Computed values

| crystal | theory | ΔE_v (Sr0.5Pb0.5HfO3 relative to BaZr0.25Ti0.75O3) [eV] | theoretical bandgap of Sr0.5Pb0.5HfO3 [eV] | theoretical bandgap of BaZr0.25Ti0.75O3 [eV] |
|---|---|---|---|---|
| Sr0.5Pb0.5HfO3/BaZr0.25Ti0.75O3 interface (substrate: Sr0.5Pb0.5HfO3(001)) | a dielectric-dependent hybrid+SOC | 0.499 | 4.271 | 3.329 |